{"compound": "InGa5N6", "space_group": "P3m1", "method": "MACE-MPA-0+D3(BJ) (machine-learned potential)", "unit-cell volume [Å³]": 144.8, "number of formula units Z": 1, "volume per atom [Å³]": 12.06}